Calculated properties

We ran r2SCAN+rVV10 with HSE06 band edges on a thulium atom occupying a lithium lattice site in monoclinic LiAl(NH2)4 (P21/c) (assuming phase equilibrium with the bulk decomposition products) (remark: further charges may be stable) and found that its formation energy at the VBM for charge state +2 is -3.44 eV, its formation energy at the VBM for charge state +1 is -0.12 eV and its formation energy at the VBM for charge state 0 is 4.60 eV.

We ran r2SCAN with HSE06 band edges on Ta on Ag's site in AgTaS3 (Cmcm) (in the growth that favours it most) (remark: further charges may be stable) and found that its formation energy at the VBM for charge state +3 is 4.01 eV, its formation energy at the VBM for charge state +2 is 3.62 eV and its formation energy at the VBM for charge state +1 is 3.68 eV.

When an aluminum atom occupying a zinc lattice site in monoclinic AgZnPO4 (P21/c) (at the chemical potential limit most favorable to the defect) is calculated with r2SCAN with HSE06 band edges (remark: further charges may be stable), the formation energy at the VBM for charge state +1 is -1.00 eV.

When a vanadium atom occupying a bismuth lattice site in rhombohedral AgBiSe2 (at the chemical potential limit most favorable to the defect) is calculated with r2SCAN with HSE06 band edges, the formation energy at the VBM for charge state +2 is 1.32 eV, the formation energy at the VBM for charge state +1 is 1.17 eV, the formation energy at the VBM for charge state 0 is 0.87 eV and the formation energy at the VBM for charge state -1 is 1.27 eV.

When a bismuth-on-calcium antisite defect in trigonal Ca2Bi2Se5 (P-3m1) (at the chemical potential limit most favorable to the defect) is calculated with r2SCAN+rVV10 with HSE06 band edges (remark: further charges may be stable), the formation energy at the VBM for charge state +1 is -0.73 eV and the formation energy at the VBM for charge state 0 is 0.71 eV.

When Nb on In's site in zinc-blende InAs (F-43m) (in the growth that favours it most) is calculated with r2SCAN+rVV10 with HSE06 band edges, the formation energy at the VBM for charge state +2 is 1.74 eV, the formation energy at the VBM for charge state +1 is 1.88 eV and the formation energy at the VBM for charge state 0 is 2.26 eV.

When Se vacancy in MgZnSe2 (Pmn21) (site 2a at 0 0.43 0.13, in the growth that favours it most) is calculated with r2SCAN+rVV10 with HSE06 band edges (remark: further charges may be stable), the formation energy at the VBM for charge state +2 is -0.72 eV, the formation energy at the VBM for charge state 0 is 2.31 eV, the formation energy at the VBM for charge state -1 is 5.17 eV, the formation energy at the VBM for charge state -2 is 7.97 eV and the formation energy at the VBM for charge state -3 is 11.96 eV.

We ran r2SCAN with HSE06 band edges on N on O's site in K3VO3S (P21/m) (site 2e at 0.69 0.25 0.52, in the growth that favours it most) (remark: further charges may be stable) and found that its formation energy at the VBM for charge state 0 is 2.53 eV and its formation energy at the VBM for charge state -1 is 4.33 eV.

When an iron atom occupying a zinc lattice site in tetragonal SrZnPF (P4/nmm) (at the chemical potential limit most favorable to the defect) is calculated with r2SCAN with HSE06 band edges, the formation energy at the VBM for charge state +1 is -0.28 eV, the formation energy at the VBM for charge state 0 is 0.48 eV, the formation energy at the VBM for charge state -1 is 1.85 eV and the formation energy at the VBM for charge state -2 is 4.11 eV.

We ran r2SCAN with HSE06 band edges on a tin-on-sodium antisite defect in NASICON NaSn2(PO4)3 (R-3c) (at the chemical potential limit most favorable to the defect) (remark: further charges may be stable) and found that its formation energy at the VBM for charge state +3 is -3.71 eV, its formation energy at the VBM for charge state +2 is -3.12 eV and its formation energy at the VBM for charge state +1 is -2.39 eV.

When a nitrogen atom occupying an oxygen lattice site in tetragonal CuBO2 (I-42d) (at the chemical potential limit most favorable to the defect) is calculated with r2SCAN with HSE06 band edges, the formation energy at the VBM for charge state -1 is 3.36 eV.

We ran r2SCAN+rVV10 with HSE06 band edges on Li on Zn's site in Ba2ZnBi2 (Ibam) (in the growth that favours it most) and found that its formation energy at the VBM for charge state 0 is 0.17 eV and its formation energy at the VBM for charge state -1 is 0.18 eV.

We ran r2SCAN with HSE06 band edges on a zirconium atom occupying a scandium lattice site in tetragonal Sr3Sc2O6 (I4/mmm) (at the chemical potential limit most favorable to the defect) (remark: further charges may be stable) and found that its formation energy at the VBM for charge state +1 is -3.37 eV.

We ran r2SCAN with HSE06 band edges on a nickel atom occupying a tantalum lattice site in monoclinic Ca2Ta2O7 (C2/m) (at the chemical potential limit most favorable to the defect) (remark: further charges may be stable) and found that its formation energy at the VBM for charge state -3 is 13.54 eV and its formation energy at the VBM for charge state -4 is 20.46 eV.

When a zirconium atom occupying an yttrium lattice site in orthorhombic Y2ZnS4 (Pnma) (at (0, 0, 0) on Wyckoff site 4a, growth optimized to form this defect) is calculated with r2SCAN with HSE06 band edges, the formation energy at the VBM for charge state +1 is -1.77 eV, the formation energy at the VBM for charge state 0 is 0.67 eV, the formation energy at the VBM for charge state -1 is 3.86 eV and the formation energy at the VBM for charge state -2 is 7.58 eV.

We ran r2SCAN+rVV10 with HSE06 band edges on Mn on Ca's site in rock-salt CaSe (Fm-3m) (in the growth that favours it most) and found that its formation energy at the VBM for charge state -1 is 3.73 eV.

We ran r2SCAN with HSE06 band edges on Li on Zn's site in Mg6CdZnO8 (P4/mmm) (in the growth that favours it most) and found that its formation energy at the VBM for charge state 0 is 0.47 eV and its formation energy at the VBM for charge state -1 is 0.52 eV.

When a lithium interstitial defect in moganite (SiO2) (C2/c) (at the chemical potential limit most favorable to the defect) is calculated with r2SCAN with HSE06 band edges (remark: further charges may be stable), the formation energy at the VBM for charge state +1 is -4.35 eV and the formation energy at the VBM for charge state 0 is 1.96 eV.

When a native oxygen interstitial in orthorhombic RbTiO(PO4) (Pna21) (at the chemical potential limit most favorable to the defect) is calculated with r2SCAN with HSE06 band edges, the formation energy at the VBM for charge state 0 is 2.19 eV, the formation energy at the VBM for charge state -1 is 6.30 eV and the formation energy at the VBM for charge state -2 is 9.21 eV.

When a nitrogen atom occupying a sulfur lattice site in 1T-TiS2 (at the chemical potential limit most favorable to the defect) is calculated with r2SCAN+rVV10 with HSE06 band edges, the formation energy at the VBM for charge state 0 is 1.41 eV and the formation energy at the VBM for charge state -1 is 1.41 eV.

When a nitrogen atom occupying an oxygen lattice site in garnet-type Ca3In2Si3O12 (at the chemical potential limit most favorable to the defect) is calculated with r2SCAN with HSE06 band edges, the formation energy at the VBM for charge state +2 is -0.27 eV, the formation energy at the VBM for charge state +1 is 1.01 eV, the formation energy at the VBM for charge state 0 is 2.91 eV and the formation energy at the VBM for charge state -1 is 5.89 eV.

When a chlorine atom occupying a sulfur lattice site in orthorhombic Ag2GeS3 (Cmc21) (8b site (0.16, 0.2, 0.39), under growth conditions most favorable to the defect) is calculated with r2SCAN with HSE06 band edges (remark: further charges may be stable), the formation energy at the VBM for charge state +1 is -0.36 eV, the formation energy at the VBM for charge state 0 is 0.98 eV and the formation energy at the VBM for charge state -1 is 2.16 eV.

We ran r2SCAN with HSE06 band edges on interstitial O in Ba3Hf2O7 (I4/mmm) (in the growth that favours it most) and found that its formation energy at the VBM for charge state +2 is 2.56 eV, its formation energy at the VBM for charge state +1 is 1.62 eV, its formation energy at the VBM for charge state 0 is 1.61 eV, its formation energy at the VBM for charge state -1 is 4.51 eV and its formation energy at the VBM for charge state -2 is 6.61 eV.

When the bismuth vacancy in monoclinic Bi2O2(SO4) (C2/c) (at the chemical potential limit most favorable to the defect) is calculated with r2SCAN with HSE06 band edges, the formation energy at the VBM for charge state +2 is 2.32 eV, the formation energy at the VBM for charge state +1 is 3.11 eV, the formation energy at the VBM for charge state 0 is 4.56 eV, the formation energy at the VBM for charge state -1 is 5.91 eV and the formation energy at the VBM for charge state -3 is 7.13 eV.